cubic Sr$_{2}$OsH$_{6}$(331) surface (space group Fm$\bar{3}$m) (terminated by 2 H, with SrH beneath, from the bulk band edges) was studied in DFT-r2SCAN, where its E$_{vac}$ − E$_{VBM}$ equals 4.08 eV.
The (001) surface of GeS2 (space group P-4m2) was studied in DFT-r2SCAN, where its E$_{vac}$ − E$_{VBM}$ equals 5.94 eV.
Within DFT (LDA), a (110)-cut slab of Ga$_{2}$PAs (approximately 10 Å thick, with N on the outermost As sites) (remark: doubtful: the cells may differ in a second way, such as a distortion that only some of them made, so their differences needn't come from the stated change) is found to have an E$_{vac}$ − E$_{VBM}$ of 4.89 eV.
Within SOGGA, monoclinic Y$_{2}$NiF$_{8}$(110) surface (space group C2/m) (11.0 Å thin film) is found to have an E$_{vac}$ − E$_{VBM}$ of 5.42 eV.
cotunnite-type CaH$_{2}$(001) surface (H-terminated, with Ca beneath, from the bulk band edges) was studied in DFT-HSE06, where its E$_{vac}$ − E$_{VBM}$ equals 5.17 eV.
The (311) surface of spinel CdAl2O4 (space group Fd-3m) was studied in DFT-r2SCAN, where its E$_{vac}$ − E$_{VBM}$ equals 5.92 eV.
Within DFT (LDA), a two-dimensional structure of monoclinic LiScI$_{4}$ (space group C2/m) (2-layer) is found to have an E$_{vac}$ − E$_{VBM}$ of 6.31 eV.
Within DFT-HSE06, monazite-type BiAsO$_{4}$(011) surface (O-terminated, with O and BiAs beneath, from the bulk band edges) is found to have an E$_{vac}$ − E$_{VBM}$ of 8.57 eV.
The (100) surface of BiMnS2Cl (space group Pnma) (ending in half a plane of S over Bi, from the bulk band edges) was studied in DFT-r2SCAN, where its E$_{vac}$ − E$_{VBM}$ equals 5.32 eV.
The (010) surface of ZnSnSbP (space group Cc) (ending in Zn over P, from the bulk band edges) was studied in r2SCAN+rVV10, where its E$_{vac}$ − E$_{VBM}$ equals 4.89 eV.
Within DFT-HSE06, a two-dimensional structure of monoclinic SrGe$_{2}$I$_{6}$ (space group C2/m) (1 layer thick) is found to have an E$_{vac}$ − E$_{VBM}$ of 6.61 eV.
The (112) surface of CdZnTe2 (space group P-4m2) (ending in Te over CdZn, from the bulk band edges) was studied in r2SCAN+rVV10, where its E$_{vac}$ − E$_{VBM}$ equals 5.38 eV.